Crystal	Symmetry	Method	Remark	Magnetic moment per formula unit [μB]
SrAg2GeS4	Ama2, orthorhombic	r2SCAN	-	0.00
RhCu	P-6m2	PBE	doubtful	0.00
RaAuBi	P-6m2	r2SCAN+rVV10	-	0.00
La2RuAlO6	P4/mmm, tetragonal	r2SCAN	another spin order may be lower	1.01
K2CuAsS4	Fddd, orthorhombic	r2SCAN	-	0.00
SrNi2ZnF8	Cmmm	HSE06	other calculations of this phase find no net moment	4.00
CaMg14VO16	Pmmm, orthorhombic	r2SCAN+U	-	0.00
Rb2HgBr4	P21, monoclinic	r2SCAN+rVV10	-	0.00
Rb3Ac2UTe6	C2/m, monoclinic	r2SCAN+rVV10	-	3.0
Y36W5SbO72	P-1	r2SCAN	the magnetic order is undecided	0.96
(C4H8O2)(Br2)	C2/m, monoclinic	r2SCAN+D4	-	0.00
LiLuTi2O6	Pnma, orthorhombic	r2SCAN	-	0.00
Ca12RuV7O32	P1	r2SCAN	the magnetic order is undecided	1.00
Ho2NiSi	P21/m, monoclinic	r2SCAN	4f moments left out	0.00
Zr3TaSi2	Fmm2	r2SCAN	-	0.00
hexagonal CuS	-	r2SCAN	-	0.00
spinel LiTi2O4	-	r2SCAN	-	0.64
SrY15Si16	Cmm2, orthorhombic	r2SCAN	-	0.00
EuAcBe2Si2	P63/mmc	r2SCAN	-	7.99
DyLi2Pb	Fm-3m, cubic	PBEsol	other calculations of this phase find no net moment	4.54
CuNi3Fe8O16	C2, monoclinic	PBE+U	another spin order may be lower	1.01
CrIr3	Pm-3m, cubic	r2SCAN	-	1.38
Ni3SnB	Pm-3m, cubic	r2SCAN	-	0.00
LiNi3O4	I4/mmm, tetragonal	r2SCAN	-	0.00